compound, functional, shortest distance across [Å], interface dipole [eV]
ZrTe(10-10) (P-6m2) on ZnAl2Te4(100) (I-4), r2SCAN+rVV10, 3.78, 0.03